Calculated properties

formula & space group & functional & largest sphere-integrated spin magnetic moment [μ_B] & stabilization energy of the best altermagnetic state over the best competing magnetic state [meV per magnetic atom] \\
\hline
MnEuOS & P63mc, No. 186 & DFT-r2SCAN & 6.58 & -38 \\